DFT results

C2 N2 S3 (Pnma, no. 62), 8 GPa
functional: optPBE-vdW
me*: 0.67 m₀

Br6 Hf1 K1 Na1 (P3̄1c, no. 163)
functional: r2SCAN+rVV10
me*: 7.60 m₀

C2 Mg1 (P4₂/mnm, no. 136), biaxially strained by +3% in the (100) plane
functional: HSE06
me*: 0.43 m₀

Sr5P3F (P63/mcm)
functional: r2SCAN+rVV10
me*: 0.81 m₀

Cl2 I1 Li1 (P6₃/mmc, no. 194), 2 GPa
functional: N12-SX
me*: 0.52 m₀

CsPu(SO4)2 (P-1)
functional: r2SCAN
me*: 30.00 m₀

TiAsO4 (Cm)
functional: r2SCAN+U
me*: 5.50 m₀

Ba1 Nb6 O16 (Amm2, no. 38)
functional: r2SCAN+rVV10
remark: doubtful
me*: 0.70 m₀

Ni1 O8 V3 (C2, no. 5)
functional: r2SCAN+U
me*: 30.00 m₀

SmP3O9 (C2221)
functional: r2SCAN
me*: 0.55 m₀

Al2 O3 (Cmc2₁, no. 36)
functional: r2SCAN
me*: 0.46 m₀

C4 Hf1 Sn1 Ti2 (P3m1, no. 156)
functional: r2SCAN
remark: doubtful
me*: 0.54 m₀